compound; symmetry; theory; result
NaGeSb; P3m1, trigonal; PBEsol; "cell volume 81.89 Å³; number of formula units Z 1"
rock-salt SiC; Fm-3m; PBEsol; "cell volume 66.47 Å³; number of atoms in the cell 8"
CdZn3O4; P-43m, cubic; PET-OMAD-S (machine-learned potential); cell volume (8 atoms) 102.2 Å³
BaSb3; P2_1/c, monoclinic; PET-OMat-S (machine-learned potential); "cell volume 599.0 Å³; number of atoms in the cell 16"
Ti6CN5; C2/m, monoclinic; r2SCAN; "cell volume 230.2 Å³; number of atoms in the cell 24"
In3GaAsBi3; Pmm2, orthorhombic; PBEsol; "cell volume (8 atoms) 270.0 Å³; volume per atom 33.75 Å³"
LiCu3; Pm-3m; OFR2; cell volume (Z = 1) 45.65 Å³
KScTe2; R-3m, rhombohedral; r2SCAN; "cell volume (hexagonal axes, Z = 3) 392.1 Å³; volume per atom 32.68 Å³"
Re2NS2Cl11; C2/c, monoclinic; r2SCAN+rVV10; "cell volume 1619 Å³; number of formula units Z 4"
W2Mo2Co; P1, triclinic; PBEsol; "cell volume 73.31 Å³; number of atoms in the cell 5"
Mo2CrMn3; R-3m, rhombohedral; HSE12s; cell volume (hexagonal axes, Z = 3) 216.7 Å³
Ti4V(PO4)6; R-3, rhombohedral; r2SCAN+U; "cell volume (hexagonal axes) 1323 Å³; number of atoms in the cell 105"
Pt13Ag2Au3B2; P31m, trigonal; r2SCAN; cell volume (Z = 1) 301.2 Å³
Ba2SO; Pmma, orthorhombic; PBEsol; cell volume (Z = 2) 202.9 Å³
CsTiF4; P4/mmm, tetragonal; r2SCAN; cell volume (6 atoms) 105.9 Å³
Zr2TaTiO8; C222, orthorhombic; HSE06; "cell volume 324.2 Å³; number of atoms in the cell 24"